According to r²SCAN+rVV10, rhombohedral TlSrTeI in R3m has a unit cell volume (hexagonal axes) of 484.3 Å³ and a number of formula units Z of 3.